First-principles data

Q: What does HISS give for Ni₇Ge [P-6m2] (ε_biax = +3.6% in the (0001) plane, all other strains zero)?
A: The N(E) within ~0.2 eV of EF is 0.212 states/eV per atom, the spin polarisation near the Fermi level is -11.64 %, the maximum spin magnetic moment on a single atom is 0.996 μB, the strain energy is -43.11 meV per atom and the avg. in-plane stress (+ = tension) is 6.157 GPa.

Task: estimate the mBEEF result for WRhAl [P3₁12].
Answer: N(E) within ~0.2 eV of EF 0.562 states/eV per atom

Q: What does DFT-r2SCAN give for MgCd₂Sn₂O₅ [Cm] (in the MgCd₂Zn₂O₅ lattice)?
A: The N(E) within ~0.2 eV of EF is 0.099 states/eV per atom.

Task: estimate the BEEF-vdW result for InMnOSe [P4/nmm].
Answer: N(E) within ~0.2 eV of EF 0.582 states/eV per atom, spin polarisation near the Fermi level 65.35 % and maximum spin magnetic moment on a single atom 3.936 μB

Q: What does rSCAN give for FeCo2Ga [Fm-3m] (-0.75% uniaxial strain along [111])?
A: The N(E) within ~0.2 eV of EF is 0.382 states/eV per atom, the avg. Fermi velocity vF is 5.032 10⁵ m/s, the spin polarisation near the Fermi level is -3.18 % and the maximum spin magnetic moment on a single atom is 2.918 μB.

Q: What does HSE12s give for SrPt₆B₂ [P6/mmm]?
A: The N(E) within ~0.2 eV of EF is 0.202 states/eV per atom.

Q: What does DFT-PBEsol give for AgCu₄ [I4/mmm]?
A: The N(E) within ~0.2 eV of EF is 0.294 states/eV per atom.

Task: estimate the HSE12s result for the Fe₂PtNi (11-20) surface [R-3m] (thickness t = 3.9 Å).
Answer: N(E) within ~0.2 eV of EF 0.220 states/eV per atom, spin polarisation near the Fermi level 37.95 % and maximum spin magnetic moment on a single atom 3.473 μB

Q: What does vdW-DF-C09 give for V₆RuCo [Pm-3]?
A: The N(E) within ~0.2 eV of EF is 0.862 states/eV per atom.

Task: estimate the DFT-r2SCAN result for Re₃Al₂Si₄ [C2].
Answer: N(E) within ~0.2 eV of EF 0.279 states/eV per atom

Task: estimate the vdW-DF3-opt1 result for Pd₄Au [Immm].
Answer: N(E) within ~0.2 eV of EF 1.853 states/eV per atom

Q: What does TASK give for Np₂Rh₂Sn [P4/mbm] (+3% strain applied along the [001] axis)?
A: The N(E) within ~0.2 eV of EF is 0.820 states/eV per atom, the spin polarisation near the Fermi level is 57.89 % and the maximum spin magnetic moment on a single atom is 3.823 μB.

Q: What does PBEsol+SOC give for Fe₇Co₂ [P-3m1]?
A: The N(E) within ~0.2 eV of EF is 0.670 states/eV per atom, the maximum spin magnetic moment on a single atom is 2.538 μB and the magnitude of the largest atomic orbital magnetic moment is 0.075 μB.

Q: What does DFT-PBEsol give for Hf₂In₂N [R-3m] (in the Ti₂In₂N lattice)?
A: The N(E) within ~0.2 eV of EF is 0.372 states/eV per atom, the direction-averaged ωp is 4.799 eV, the free-carrier plasma energy in the ab plane is 5.238 eV, the c-axis Drude plasma frequency is 3.769 eV, the ρ × λ (directional average) is 14.37 10⁻¹⁶ Ω m² and the ρλ perpendicular to the c-axis is 13.20 10⁻¹⁶ Ω m².

Q: What does DFT-HSE06 give for Sn₂AsSe [R-3m] (in the Sn₂AsTe lattice)?
A: The N(E) within ~0.2 eV of EF is 0.504 states/eV per atom and the avg. Fermi velocity vF is 6.886 10⁵ m/s.

Task: estimate the rev-vdW-DF2 result for the Mg₃IrCu₂ (10-10) surface [P-3m1] (thickness t = 11.4 Å).
Answer: N(E) within ~0.2 eV of EF 0.367 states/eV per atom

Task: estimate the DFT-PBEsol result for Co₂RuSi₂ [I4/mmm] (ε_biax = +2% in the (001) plane, all other strains zero).
Answer: N(E) within ~0.2 eV of EF 1.140 states/eV per atom, spin polarisation near the Fermi level -31.45 %, maximum spin magnetic moment on a single atom 0.536 μB, strain energy 10.58 meV per atom and avg. in-plane stress (+ = tension) 7.606 GPa

Q: What does DFT-PBEsol give for Ba₂RuCdN [P4/mmm]?
A: The N(E) within ~0.2 eV of EF is 0.518 states/eV per atom, the GH is 28.75 GPa, the E_VRH is 74.61 GPa, the elastic stiffness constant C11 is 100.9 GPa, the elastic stiffness constant C12 is 11.50 GPa and the elastic stiffness constant C13 is 31.01 GPa.

Task: estimate the r2SCAN+SOC result for the Hf₃RhS₆ (11-20) surface [R-3] (thickness t = 12.1 Å).
Answer: N(E) within ~0.2 eV of EF 0.308 states/eV per atom

Task: estimate the DFT (LDA) result for Ta4C3P [R-3m].
Answer: N(E) within ~0.2 eV of EF 0.378 states/eV per atom

Q: What does DFT-r2SCAN give for B8 aluminum arsenide?
A: The N(E) within ~0.2 eV of EF is 0.155 states/eV per atom, the avg. Fermi velocity vF is 7.129 10⁵ m/s, the direction-averaged ωp is 3.632 eV, the free-carrier plasma energy in the ab plane is 3.326 eV, the c-axis Drude plasma frequency is 4.178 eV and the ρ × λ (directional average) is 33.34 10⁻¹⁶ Ω m².

Q: What does DFT-HSE06 give for CaYLi₂Sn₂ [P-3m1]?
A: The N(E) within ~0.2 eV of EF is 0.364 states/eV per atom.

Task: estimate the DFT-r2SCAN result for Fe₄Co₃Pt [I4/mmm].
Answer: N(E) within ~0.2 eV of EF 0.534 states/eV per atom, spin polarisation near the Fermi level -53.56 % and maximum spin magnetic moment on a single atom 3.019 μB

Task: estimate the HSE12s result for NiCuGaAl [F-43m].
Answer: N(E) within ~0.2 eV of EF 0.171 states/eV per atom and avg. Fermi velocity vF 14.13 10⁵ m/s

Q: What does DFT-r2SCAN give for Zn3Al5 [Cmmm]?
A: The N(E) within ~0.2 eV of EF is 0.319 states/eV per atom.

Q: What does EV93 give for MnFe [P-6m2] (P-6m2-ordered, unlike-pair fraction 56%)?
A: The N(E) within ~0.2 eV of EF is 1.241 states/eV per atom.

Q: What does DFT-PBEsol give for the (11-20) surface of Ti2WMoC4 [R3m] (4.6 Å film)?
A: The N(E) within ~0.2 eV of EF is 0.497 states/eV per atom.

Q: What does LAK give for LaLuP2 [R-3m]?
A: The N(E) within ~0.2 eV of EF is 0.035 states/eV per atom.

Task: estimate the optB88-vdW result for CoNi₃ [I4/mmm] (in the PtNi₃ lattice).
Answer: N(E) within ~0.2 eV of EF 1.598 states/eV per atom, spin polarisation near the Fermi level -79.51 % and maximum spin magnetic moment on a single atom 1.776 μB
In experiments on unstrained CoNi3 (Fm-3m), the ordered moment is 1.9 μB (for Co, neutron diffraction).

Q: What does HISS+SOC give for Hf₂Cu₂Si₂AsP [P4mm]?
A: The N(E) within ~0.2 eV of EF is 0.095 states/eV per atom.

Q: What does DFT (LDA) give for a film, in (10-11) orientation, of AgCu₂Sn₄ (roughly 7 angstroms thick, using the ordered phase's crystallographic axes)?
A: The N(E) within ~0.2 eV of EF is 0.392 states/eV per atom.

Task: estimate the AM05 result for AlTe (aluminum monotelluride) [Fm-3m] (in the GaTe lattice).
Answer: N(E) within ~0.2 eV of EF 0.446 states/eV per atom and avg. Fermi velocity vF 9.848 10⁵ m/s